* CeYN2 (I41/amd): DFT-r2SCAN cell volume V (16 atoms) 248.3 Å³